Simulation summary

compound & symmetry & system & method & wire-grid polarizer extinction ratio at 264 nm [dB] & wire-grid polarizer transmittance at 264 nm [%] \\
\hline
tetragonal Sr3FeWO7 & I4mm, tetragonal & gap: own, wavelength: 264, period: 106, width: 32, height: 160 & Meep, on r2SCAN+U & 16.1 & 58 \\